{"compound": "cubic double perovskite Ba2ZnReO6", "method": "DFT (PBEsol)", "unit cell volume (40 atoms) [Å³]": 526.1}
{"compound": "tetragonal BaZnIn3", "space_group": "I4mm", "method": "DFT (PBEsol)", "cell volume [Å³]": 264.9, "number of atoms in the cell": 10, "volume per atom [Å³]": 26.49}
{"compound": "C36 TaCo2", "method": "DFT (PBEsol)", "cell volume (24 atoms) [Å³]": 293.0, "volume per atom [Å³]": 12.21}
{"compound": "trigonal Hg2Tl7", "space_group": "P-3m1", "method": "r2SCAN+rVV10", "volume of the unit cell (9 atoms) [Å³]": 254.3, "volume per atom [Å³]": 28.26}
{"compound": "tetragonal Ti2Pd2NiCuZn2", "space_group": "P-4m2", "method": "HSE06 hybrid DFT", "conventional cell volume [Å³]": 111.6, "number of atoms in the cell": 8}
{"compound": "triclinic NiSnF8", "space_group": "P-1", "method": "r2SCAN+rVV10", "cell volume V (30 atoms) [Å³]": 361.8}
{"compound": "cubic HfIrAuIn", "space_group": "F-43m", "method": "DFT-LDA", "cell volume V (Z = 4) [Å³]": 278.0}
{"compound": "orthorhombic BaAlGaPo4", "space_group": "I222", "method": "r2SCAN+rVV10", "unit cell volume (Z = 2) [Å³]": 522.2}